Simulation summary

## AlN (Fm-3m), C on N's site
the study of a defect (r2SCAN, against HSE06's band edges, with one trapped carrier's self-interaction removed) results
defect formation energy at mid-gap under the most favorable growth conditions: 0.38 eV

## As1 P2 Zr4 (Cmcm, No. 63)
r2SCAN meta-GGA results
Zr 4d orbital occupancy per atom: 3.2
barycentre of the filled part of the Zr 4d band referenced to the Fermi energy: -2.72 eV
As 4s orbital occupancy per atom: 1.5
barycentre of the filled part of the As 4s band referenced to the Fermi energy: -11.83 eV
As 4p orbital occupancy per atom: 3.8
barycentre of the filled part of the As 4p band referenced to the Fermi energy: -3.92 eV

## Rh1 Sc1 Zn2 (I4/mmm, No. 139)
PET-OMat-S (machine-learned potential) results
wavenumber of the lowest-lying optical phonon at the Brillouin zone centre (negative if imaginary): 132.7 1/cm

## CdS (R-3)
r2SCAN+rVV10 results
magnetization M: 0.00 μB/atom

## (C4H6O4)(CH4N2S)2 (P-1)
HSE06 hybrid DFT results
calculated energy band gap: 3.66 eV

## In1 Sb5 Te9 (P1, No. 1), neutral point defect V(Te) (site 3 of 9), relative to the pure elements, supercell of 30 atoms
PET-OMat-S+D3(BJ) (machine-learned potential) results
formation energy: 1.62 eV

## Er3Ni3Cu (Cmcm)
r2SCAN meta-GGA results
intraband plasma energy at the r2SCAN level: 3.14 eV
line resistivity at 8 nm linewidth and 300 K (square cross-section, r2SCAN): 29.3 uOhm cm
electrical resistivity due to phonon scattering at 77 K, calculated with Ziman's formula and the r2SCAN functional: 9.20 uOhm cm
Drude momentum relaxation time at T = 300 K calculated with r²SCAN: 10.7 fs
r2SCAN phonon-limited TCR at 300 K: 0.347 % per K
resistivity anisotropy ρ_max/ρ_min (r2SCAN): 4.45

## RuAsTe (P21/c), at 300 K
r2SCAN meta-GGA results
phonon frequency at 50% of cumulative κ_lat (grain size 100 nm): 98 1/cm
phonon frequency at 90% of cumulative κ_lat (grain size 100 nm): 179 1/cm

## Pb8 S5 Se1 Te2 (P2/m, No. 10), +3% strain applied along the [001] axis
SOGGA11 results
cell volume per atom: 28.3 Å^3/atom

## lead zirconate titanate 50/50 (Pb2ZrTiO6) (R3m, No. 160)
HSE06 hybrid DFT results
calculated lowest direct bandgap: 3.93 eV

## Pt5ZnP (P4/mmm)
r2SCAN meta-GGA results
unscreened plasma frequency: 4.4 eV
root-mean-square Fermi velocity: 0.52 ×10⁶ m/s
density of states at the Fermi level for both spins: 0.41 per eV per atom
electron-phonon coupling strength: 0.32
electron–phonon transport coupling constant λ_tr: 0.33
phonon energy at which the cumulative transport electron-phonon coupling reaches half its total: 10 meV

## As1 P3 Si2 Zn2 (C2, No. 5), point defect Al(Zn), Δμ at the growth limit of lowest defect ΔH_f
r2SCAN with HSE06 band edges results
remark: further charges may be stable
defect formation energy ΔH_D,q (q = +1, E_F = E_V): -0.68 eV
defect formation energy ΔH_D,q (q = 0, E_F = E_V): 1.18 eV

## Ca2 Ir1 (I4/mcm, No. 140)
r2SCAN meta-GGA results
DOS at E_F with SOC: 0.60 per eV per atom
E_coh (SOC): 3.81 eV/atom

## Zr5MoRu4 (P4/mmm)
r2SCAN meta-GGA results
elastic tensor component C11: 330 GPa
elastic tensor component C12: 120 GPa
elastic tensor component C13: 104 GPa
elastic tensor component C33: 337 GPa
elastic tensor component C44: 63.5 GPa
elastic tensor component C66: 64.5 GPa

## N1 Ta2 Zr1 (P4/nmm, No. 129)
r2SCAN meta-GGA results
formation energy: -0.94 eV/atom

## As1 Ba4 O1 P1 (Cmcm, No. 63), holes
r2SCAN+SOC results
remark: The undoped crystal's own electrons and holes change the coefficient by 10 μV/K or more up to 10¹⁸ per cm³ at 900 K, and the second set's often at heavier doping and lower temperature too. Those values hang on the gap, and on giving electrons and holes the same relaxation time. r2SCAN usually makes a gap too narrow. HSE06 gives these bands a gap of 1.19 eV
Seebeck coefficient α for a doping density of 1e+18/cm³ at 900 K: 480 uV/K
Seebeck coefficient α for a doping density of 1e+19/cm³ at 900 K: 508 uV/K
Seebeck coefficient α for a doping density of 1e+20/cm³ at 900 K: 320 uV/K
Seebeck coefficient α for a doping density of 1e+21/cm³ at 900 K: 154 uV/K